Computed values

crystal & symmetry & system & method & binding energy Eb of one inserted C atom [eV] & volume occupied by a single inserted C atom [Å3] & change in the cell's net magnetic moment due to a single carbon interstitial [μB] \\
\hline
Y5ZrN6 & C2/m, no. 12 & C_{i} & DFT-r2SCAN & -2.62 & 13.1 & 0.00 \\